Simulation summary

At the r2SCAN meta-GGA level, the InGaZnO4 (11-20) surface (space group R3m) (slab thickness = 6.6 Å) shows a surface IP of 6.52 eV.
At the HLE16 level, the ordered Mg0.4Cd0.2Zn0.4Se (11-20) surface (space group R3m) (slab thickness = 8.2 Å) shows a surface IP of 7.36 eV.